First-principles data

We ran LAK on RuPt2 (P-3m1) and found that its formation energy is 0.01 eV per atom.
We ran DFT (LDA) on Ba₃Sr₂SnS₆ (C2, no. 5) (remark: doubtful: it includes the strain energy of another functional's geometry) and found that its formation energy is -2.07 eV per atom.
When TiRhCu (Cmcm, no. 63) is calculated with DFT (r2SCAN), the formation energy is -0.53 eV per atom.
When Pt4AgPdSi2 (Cm) is calculated with DFT (r2SCAN) (remark: doubtful: it includes the strain energy of another functional's geometry), the formation energy is -0.40 eV per atom.
We ran OFR2 on MgNi₂Sb (Fm-3m, no. 225) and found that its formation energy is -0.21 eV per atom.
When Bi₂Cu₂HfO₄S₂ (I4/mmm, no. 139) is calculated with DFT (r2SCAN), the formation energy is -1.54 eV per atom.
We ran rVV10 on Sn2ZrSSe5 (P3m1) and found that its formation energy is -0.70 eV per atom.
When SrHfZr2N4 (R3m) is calculated with DFT (r2SCAN), the formation energy is -1.77 eV per atom.